* Ni2CuPt6Co3 (space group C2/m, No. 12): DFT (PBEsol) cell volume 314.6 Å³, number of formula units Z 2, volume per atom 13.11 Å³
* NiBaS2 (space group P4/nmm, No. 129): DFT-LDA cell volume (8 atoms) 161.7 Å³
* SnBa4SiO8 (space group Pm, No. 6): DFT (PBEsol) cell volume 254.1 Å³, number of formula units Z 1, volume per atom 18.15 Å³
* cubic scandium oxide (space group Ia-3, No. 206): r²SCAN0 cell volume 940.8 Å³, number of formula units Z 16, volume per atom 11.76 Å³
* ScLuAs2O8 (space group I-4, No. 82): Hartree-Fock cell volume 263.1 Å³, number of atoms in the cell 24, volume per atom 10.96 Å³
* AgCsBr2 (space group R-3m, No. 166): DFT (r2SCAN) cell volume (hexagonal axes, 12 atoms) 404.7 Å³
* FeMgF4 (space group Cmmm, No. 65): r²SCAN+U cell volume (Z = 2) 139.0 Å³, volume per atom 11.58 Å³
* Y2IrIn (space group P4/mmm): DFT (PBEsol) cell volume (4 atoms) 90.75 Å³
* MgCd2SSe2 (space group Immm): PET-OMat-S (machine-learned potential) cell volume (Z = 2) 263.0 Å³, volume per atom 21.92 Å³
* Ga2CuHf (space group Cmcm, No. 63): DFT-LDA cell volume 239.6 Å³, number of atoms in the cell 16, volume per atom 14.97 Å³
* LaCa3 (space group Pm-3m, No. 221): DFT (PBE) cell volume 165.7 Å³, number of atoms in the cell 4
* K3OBr (space group P4/mbm, No. 127): r²SCAN+D3(BJ)-ATM cell volume (10 atoms) 273.8 Å³
* vacancy-ordered double perovskite rubidium hexabromostannate (space group Fm-3m, No. 225): hybrid DFT (HSE06) cell volume (36 atoms) 1315 Å³, volume per atom 36.53 Å³
* MgBr2·9H2O (space group C2/c): r²SCAN+D3 cell volume (Z = 4) 1175 Å³, volume per atom 9.790 Å³
* Au3Ho (space group Pmmn, No. 59): LAK cell volume (Z = 2) 169.5 Å³
* ordered Mg0.75Zn0.25S (space group P-43m, No. 215): optB88-vdW cell volume 181.4 Å³, number of atoms in the cell 8, volume per atom 22.68 Å³
* ordered MgSe0.25Te0.75 (space group R3m, No. 160): DFT (PBEsol) cell volume (hexagonal axes, 24 atoms) 755.4 Å³
* spinel cadmium orthosilicate: r²SCAN+rVV10 cell volume (56 atoms) 651.3 Å³
* Al4CuRh (space group P3m1, No. 156): vdW-DF-C09 cell volume 89.37 Å³, number of formula units Z 1
* Hf3ZrSi3Ge (space group Pm, No. 6): DFT (r2SCAN) cell volume 138.4 Å³, number of formula units Z 1
* InGa2AlO6 (space group Cm): PBE+D3 cell volume 228.1 Å³, number of formula units Z 2, volume per atom 11.40 Å³
* InZnZr2 (space group Cmmm, No. 65): DFT-LDA cell volume (8 atoms) 152.9 Å³
* Sn2Pb3SSe4 (space group R3m, No. 160): DFT (r2SCAN) cell volume (hexagonal axes, Z = 3) 840.6 Å³
* AsSe2 (space group P-3m1, No. 164): AM05 cell volume (3 atoms) 63.71 Å³
* In2Ru3W (space group Cmmm, No. 65): DFT (r2SCAN) cell volume (12 atoms) 190.6 Å³, volume per atom 15.88 Å³
* Sc3Y5As7P (space group R3m, No. 160): hybrid DFT (HSE06) cell volume (hexagonal axes, 48 atoms) 1091 Å³
* ordered Bi2Te1.5Se0.5S (space group Cm, No. 8): rev-vdW-DF2 cell volume (20 atoms) 616.0 Å³
* Ti3CN (space group R-3, No. 148): DFT (PBEsol) cell volume (hexagonal axes, Z = 6) 339.1 Å³
* MgAgAs-type PtTiGe: PET-MAD-S 1.6 (machine-learned potential) cell volume (Z = 4) 210.5 Å³
* R-phase bismuth ferrite: DFT (PBE) cell volume (hexagonal axes) 383.1 Å³, number of atoms in the cell 30, volume per atom 12.77 Å³
* CH4 (space group I-43m): HSE06+D3 (remark: doubtful: two programs disagree under rVV10) cell volume 93.91 Å³, number of atoms in the cell 10, volume per atom 9.391 Å³
* Al2Ge (space group P4/nmm, No. 129): DFT (r2SCAN) cell volume (Z = 2) 103.4 Å³